Calculated properties

ZrSnHf2Si4O16 (space group No. 71)
functional: DFT-PBE
volume of the unit cell (Z = 2): 499.2 Å³
volume per atom: 10.40 Å³